Calculated properties

compound & symmetry & functional & result \\
\hline
MgAu14Ga & P4/mmm & r2SCAN meta-GGA & 5d orbital population per Au atom (occupied states) 9.8; mean energy of the filled gold 5d states measured from the Fermi level -4.51 eV; 4s orbital population per Ga atom (occupied states) 1.4; mean energy of the filled gallium 4s states measured from the Fermi level -6.73 eV; 4p orbital population per Ga atom (occupied states) 2.5; mean energy of the filled gallium 4p states measured from the Fermi level -4.36 eV \\
In3SnO6 & R-3 & r2SCAN meta-GGA & root mean square atomic displacement (In, ∥ c, 298 K) 0.073 Å; u_rms of In perpendicular to c at 298 K 0.070 Å; root mean square atomic displacement (Sn, ∥ c, 298 K) 0.068 Å; u_rms of Sn perpendicular to c at 298 K 0.065 Å; root mean square atomic displacement (O, ∥ c, 298 K) 0.087 Å; u_rms of O perpendicular to c at 298 K 0.085 Å \\
Y3Ga2Si2 & C2/m & r2SCAN meta-GGA & ρλ along the worst axis 41.6 ×10⁻¹⁶ Ω m² \\
KZnSb & P-6m2 & r2SCAN+rVV10 and r2SCAN & largest longitudinal piezoelectric stress constant 0.17 C/m²; maximum d_33 over all directions 2.6 pC/N; maximum shear piezoelectric response d_shear 5.3 pC/N; absolute value of the hydrostatic piezoelectric modulus d_h 0.0 pC/N; max. longitudinal piezo voltage constant g 19.5 mV m/N; maximum piezoelectric coupling k² for the thickness mode 0.2 % \\